Simulation summary

crystal  space group  functional  result
B-terminated ScB$_{2}$(11−21) (aluminium diboride type)/Mo(110) interface  -  r2SCAN+rVV10  interfacial cleavage energy 5.13 J/m²; adhesion energy W$_{ad}$ (capped at twice the metal's surface energy) 5.13 J/m²; Young–Dupré contact angle 58 °; interlayer distance at the interface 1.48 Å
Mg3CdPo4  P-43m  r2SCAN+rVV10  formation enthalpy -0.62 eV/atom
MgPtZn3  Cmcm  r2SCAN  optical absorption per unit volume of a small spherical particle in water between 400 and 700 nm 18 μm²/μm³; optical absorption per unit volume of a small spherical particle in water between 700 and 1350 nm 3.2 μm²/μm³
B2 Er1 Fe2  I4/mmm, No. 139  r2SCAN  interband part of Im ε(ω) at a photon energy of 0.5 eV 30; interband part of Im ε(ω) at a photon energy of 0.75 eV 30; interband part of Im ε(ω) at a photon energy of 1 eV 27; interband part of Im ε(ω) at a photon energy of 1.25 eV 28; interband part of Im ε(ω) at a photon energy of 1.5 eV 24; interband part of Im ε(ω) at a photon energy of 2 eV 21